First-principles data

DFT-LDA gives NiAsTe in P3m1 a cell volume of 55.93 Å³ and a number of formula units Z of 1.

GGA-PBEsol gives tetragonal Co5CuPt in #107 a cell volume of 158.8 Å³ and a number of formula units Z of 2.

r2SCAN+rVV10 gives BrH phase III a cell volume (Z = 4) of 171.9 Å³.

PET-MAD-S 1.6 (machine-learned potential) gives tetragonal Ge2IrRhSr in #119 a cell volume (Z = 2) of 191.8 Å³.

SevenNet-0 (machine-learned potential) predicts that hexagonal GeNi6Si2 in #189 has a cell volume of 103.5 Å³ and a number of atoms in the cell of 9.

r²SCAN gives GaAlSb2 in P3m1 a cell volume of 116.6 Å³ and a number of atoms in the cell of 4.

TM gives cubic GeOs in #198 a cell volume (8 atoms) of 115.4 Å³ and a volume per atom of 14.42 Å³.

r²SCAN gives monoclinic HoKO12P4 in #15 a cell volume of 930.2 Å³ and a number of atoms in the cell of 72.

r2SCAN+U predicts that monoclinic Li3NaNiO6Te in #5 has a cell volume of 235.0 Å³ and a number of atoms in the cell of 24.

HSE gives cubic Ni7Rh in #225 a cell volume (Z = 4) of 374.1 Å³ and a volume per atom of 11.69 Å³.

r2SCAN+D4 predicts that NSF3 in P63mc has a cell volume of 165.3 Å³ and a number of atoms in the cell of 10.

GGA-PBEsol gives InGaPSb in R3m a cell volume (hexagonal axes, 12 atoms) of 322.8 Å³.

r²SCAN gives orthorhombic MgO4Sc2 in #63 a cell volume (Z = 4) of 304.4 Å³ and a volume per atom of 10.87 Å³.

GGA-PBEsol gives monoclinic BiGeRbS4 in #14 a cell volume (28 atoms) of 752.4 Å³.

SevenNet-0 (machine-learned potential) predicts that orthorhombic HgSSeZn in #25 has a cell volume of 101.0 Å³ and a number of formula units Z of 1.

r²SCAN predicts that MgSc2Sn2 in P4/mbm has a cell volume of 233.0 Å³ and a number of atoms in the cell of 10.

DFT-LDA predicts that RbTaO3 in R-3 has a cell volume (hexagonal axes, Z = 6) of 463.1 Å³ and a volume per atom of 15.44 Å³.

DFT-LDA predicts that α-Cr2Zr has a cell volume (24 atoms) of 338.9 Å³.

rVV10 gives monoclinic I6NiSr2 in #12 a cell volume of 646.1 Å³, a number of atoms in the cell of 18 and a volume per atom of 35.90 Å³.

PET-OMat-S (machine-learned potential) gives monoclinic AlCs2Te4V in #5 a cell volume of 693.5 Å³ and a number of formula units Z of 2.

GGA-PBEsol gives cubic LiMgPdSn in #216 a cell volume of 265.9 Å³ and a number of formula units Z of 4.

SevenNet-l3i5 (machine-learned potential) predicts that tetragonal O6SnSr2Zr in #87 has a cell volume of 281.8 Å³ and a number of atoms in the cell of 20.

HISS predicts that orthorhombic Bi2Ni8P in #71 has a cell volume (22 atoms) of 285.7 Å³ and a volume per atom of 12.99 Å³.

GGA-PBEsol gives monoclinic HgMg2Se2Te in #8 a cell volume of 349.8 Å³ and a number of formula units Z of 2.